Computed values

Within r²SCAN+D3(BJ), Nb3SeO8 in No. 12 is found to have a volume of the conventional unit cell (Z = 2) of 311.5 Å³.